DFT results

crystal  symmetry  system  functional  remark  total magnetic moment per atom [Bohr magnetons per atom]
Ni2SbPO8  #44  -  mBEEF  -  0.2
AlY3Te  #12  -  r²SCAN+rVV10  -  0.0
V(BF4)2  C2/m  -  r²SCAN+U+rVV10  -  0.3
BiCdSc  #129  -  rev-vdW-DF2  -  0.0
CuNi2Ru  #160  -  r²SCAN+rVV10  doubtful  0.4
TiCoLa2S5  #36  -  r²SCAN+rVV10  -  0.0
C8H16CuF6N4O4V  #13  -  r²SCAN+rVV10  -  0.0
Ti8N7  P4332  -  r2SCAN meta-GGA  -  0.0
MoURbO6  #74  -  r²SCAN+U  -  0.1
Ba2GdSbO6  R-3  -  r2SCAN meta-GGA  -  0.7
CuLi3H4  #121  -  HSE06 hybrid DFT  -  0.0
GaBa4O  #11  -  r2SCAN meta-GGA  the magnetic order is undecided  0.0
Ni4CoFe  #47  -  r2SCAN meta-GGA  -  1.2
CdK6Te4  #186  -  r²SCAN+rVV10  -  0.0
In2Co2LaB  #123  -  SOGGA  -  0.2
In4CaBa4RaNOF25  #6  -  r2SCAN meta-GGA  -  0.0
ZnRh3Sr4  #25  -  r2SCAN meta-GGA  -  0.0
perovskite CrInO3(1 0 0)  -  thickness t = 8.0 Å  r²SCAN+rVV10  not the ground state  0.6
Co2MgYGe2  #164  -  r2SCAN meta-GGA  -  0.3
AlGaLa4  #12  -  r2SCAN meta-GGA  -  0.0
Co10Ge3O16  R-3m  -  r²SCAN+U  -  0.4
PuHBr2  #160  -  r²SCAN+rVV10  -  0.0
GaAuTi4C2  #187  -  r2SCAN meta-GGA  -  0.0
InMnTi2  #123  -  r2SCAN meta-GGA  -  0.0
YSi5  #164  -  r2SCAN meta-GGA  -  0.0
Sc3MgRh  C2/m  -  r2SCAN meta-GGA  -  0.2
Na3ZrF8  Cmcm  -  r2SCAN meta-GGA  -  0.0
CuAs2O6  #2  -2.4% [010] uniaxial strain  rev-vdW-DF2  -  0.1
NpPbNa2F8  #47  -  r²SCAN+U  -  0.2
TlCrS2O8  #147  -  r²SCAN+U  -  0.2
Fe2HfSi2  #139  -  r2SCAN meta-GGA  -  0.0
GaEuTeO6  #163  -  r2SCAN meta-GGA  -  0.7